Computed values

| crystal | symmetry | theory | result |
|---|---|---|---|
| NiW₇ | I4/mmm | MACE-MPA-0 (machine-learned potential) | unit-cell volume (Z = 2) 248.3 Å³ |
| Ni₂Tb₂Zn | Immm | r²SCAN | unit-cell volume 181.5 Å³; number of atoms in the cell 10; volume per atom 18.15 Å³ |
| InSbTe2Se | P21/m | r2SCAN+D3(BJ) | unit-cell volume (Z = 2) 340.1 Å³; volume per atom 34.01 Å³ |
| HfO₄Ti | C2/m | GGA-PBEsol | unit-cell volume 304.8 Å³; number of atoms in the cell 24 |